Simulation summary

According to PET-MAD-S 1.6+D3(BJ) (machine-learned potential), trigonal ordered In0.25Ga0.75Se in P3m1 has a cell volume V of 203.9 Å³, a number of atoms in the cell of 8 and a volume per atom of 25.49 Å³.
At the r2SCAN level, monoclinic MoCu5 in Cm shows a unit cell volume of 148.9 Å³ and a number of formula units Z of 2.
At the PBEsol level, WPtS2Te2 in Cm shows a unit cell volume of 514.3 Å³, a number of formula units Z of 4 and a volume per atom of 21.43 Å³.
According to r2SCAN, NaTiO(BO3) in Pnma has a volume of the unit cell of 306.0 Å³, a number of atoms in the cell of 28 and a volume per atom of 10.93 Å³.
At the r2SCAN level, orthorhombic SrMg2Cu2 in Fmmm shows a conventional cell volume of 441.4 Å³ and a number of formula units Z of 4.
At the OFR2 level, Mg2SO in Cmmm shows a conventional cell volume (16 atoms) of 273.1 Å³ and a volume per atom of 17.07 Å³.
At the MACE-MPA-0+D3(BJ) (machine-learned potential) level, monoclinic ordered Al2S1.5Se1.5 in P2/m shows a unit cell volume (10 atoms) of 196.7 Å³.
At the r2SCAN level, AuHgGa2 in Cmcm shows a unit cell volume of 314.4 Å³ and a number of formula units Z of 4.
According to MACE-MPA-0 (machine-learned potential), trigonal CTi2 in P-3m1 has a unit cell volume of 39.78 Å³ and a number of atoms in the cell of 3.
According to PBE, Gd2MgZn in P4/mmm has a cell volume of 103.1 Å³ and a number of atoms in the cell of 4.
According to PBE, B2 FeAl has a volume of the unit cell of 23.96 Å³ and a number of atoms in the cell of 2.
According to PBEsol, ErSc in P-6m2 has a unit cell volume of 52.61 Å³ and a number of formula units Z of 1.